DFT results

PbSnSeTe (space group Pmm2) | r2SCAN | conventional cell volume (Z = 2) 250.9 Å³
rock-salt tin telluride | PW91 | conventional cell volume (Z = 4) 267.0 Å³ | volume per atom 33.38 Å³
hcp Al (space group P63/mmc) | rVV10 | conventional cell volume (2 atoms) 32.96 Å³ | volume per atom 16.48 Å³
BaY6Si3B6O24F2 (space group P3m1) | HSE06 | conventional cell volume 459.1 Å³ | number of atoms in the cell 42 | volume per atom 10.93 Å³
La2CuFeO6 (space group R-3) | r2SCAN+U | conventional cell volume (hexagonal axes, Z = 3) 354.3 Å³
Sr3Bi2 (tristrontium dibismuthide) (space group P-3m1) | PBEsol | conventional cell volume 195.9 Å³ | number of formula units Z 1
SnSi5 (space group P3m1) | r2SCAN | conventional cell volume 133.9 Å³ | number of formula units Z 1 | volume per atom 22.32 Å³
RuCu2Al (space group F-43m) | HSE06 | conventional cell volume 202.3 Å³ | number of formula units Z 4
Ge2Te3 (space group P1) | PBEsol | conventional cell volume (10 atoms) 274.9 Å³
Sm3ThN4 (space group Cmmm) | r2SCAN | conventional cell volume (16 atoms) 262.9 Å³
cubic perovskite BaNbO3 (space group Pm-3m) | PBEsol | conventional cell volume (Z = 1) 67.48 Å³
MnVO4 (space group Cmmm) | LDA | conventional cell volume (Z = 2) 108.7 Å³
La2Au4Zn2GaSn (space group C222) | HSE03 | conventional cell volume 440.9 Å³ | number of atoms in the cell 20 | volume per atom 22.05 Å³
Ta2O5 (tantalum pentoxide) (space group Cm) | MACE-MPA-0 (machine-learned potential) | conventional cell volume (42 atoms) 555.0 Å³
ScFe6Ga6 (space group Immm) | r2SCAN | conventional cell volume (26 atoms) 359.8 Å³ | volume per atom 13.84 Å³
NiRh2 (space group I4/mmm) | r2SCAN | conventional cell volume 76.19 Å³ | number of atoms in the cell 6 | volume per atom 12.70 Å³